r2SCAN+rVV10 run on glassy SiO2-BaO (molar ratio 83:17) (remark: a learned potential made the glass) finished: harmonic heat capacity (100 K) = 0.237 J/(g K), harmonic heat capacity (150 K) = 0.348 J/(g K), harmonic heat capacity (200 K) = 0.440 J/(g K), harmonic heat capacity (250 K) = 0.516 J/(g K), harmonic heat capacity (300 K) = 0.580 J/(g K), harmonic heat capacity (400 K) = 0.677 J/(g K)
r2SCAN with HSE06 band edges run on barium lanthanum scandium oxide BaLa2Sc2O7 [P4_2/mnm, tetragonal], Zr dopant on a Sc site, under the most favorable growth conditions for the defect (remark: further charges may be stable) finished: formation energy with Fermi level in mid gap = -1.41 eV